DFT results

[r²SCAN+rVV10] triclinic C16H20FeN14S2 [P-1, No. 2]: modulus of rigidity = 8.3 GPa, Young's modulus E = 21.6 GPa, lateral contraction ratio ν = 0.31, crystal density = 1.70 g/cc, bulk modulus = 17.5 GPa, universal elastic anisotropy (AU) = 3.1